Calculated properties

With rVV10, we obtain for MoW7 in Im-3m a conventional cell volume of 261.1 Å³ and a number of formula units Z of 2. With r2SCAN meta-GGA, we obtain for La₂Cu₄ZnGa₃ in No. 115 a conventional cell volume of 182.7 Å³, a number of atoms in the cell of 10 and a volume per atom of 18.27 Å³. With DFT-LDA, we obtain for Sc₆TiTe₂ in No. 189 a conventional cell volume (Z = 1) of 194.5 Å³. Calculations on Ra₅AmO₆ in No. 12 with r2SCAN meta-GGA yield a conventional cell volume (Z = 2) of 528.0 Å³. With r2SCAN+D4, we obtain for Ge₂As₂Te in No. 36 a conventional cell volume (Z = 4) of 523.4 Å³ and a volume per atom of 26.17 Å³. Calculations on In₂GaAlN₄ in No. 6 with DFT (PBEsol) yield a conventional cell volume of 103.9 Å³ and a number of formula units Z of 1. Calculations on WGeSi in No. 63 with DFT-LDA yield a conventional cell volume (12 atoms) of 167.5 Å³ and a volume per atom of 13.96 Å³. With MEAM (force field), we obtain for V3Co7 in C2/m a conventional cell volume of 225.5 Å³ and a number of formula units Z of 2. Calculations on CaYLi₂Sn₂ in No. 164 with DFT (PBEsol) yield a conventional cell volume (Z = 1) of 141.2 Å³. With rVV10, we obtain for Sn2O3 in R-3 a conventional cell volume (hexagonal axes) of 518.7 Å³, a number of atoms in the cell of 30 and a volume per atom of 17.29 Å³. Calculations on SbGaO3 in P4mm with HSE06+D3 yield a conventional cell volume of 60.93 Å³ and a number of atoms in the cell of 5. Calculations on AlB2-type erbium disilicide with rVV10 yield a conventional cell volume (Z = 1) of 57.06 Å³ and a volume per atom of 19.02 Å³. With DFT (PBEsol), we obtain for ZnCu₃O₄ in No. 221 a conventional cell volume (Z = 1) of 74.23 Å³. With optB86b-vdW, we obtain for Na2O in Fm-3m a conventional cell volume of 170.2 Å³ and a number of atoms in the cell of 12. With rev-vdW-DF2, we obtain for ScPd₂Ga in No. 123 a conventional cell volume of 65.39 Å³ and a number of atoms in the cell of 4. Calculations on In₂BPBi₂ in No. 119 with DFT-LDA yield a conventional cell volume (12 atoms) of 323.7 Å³.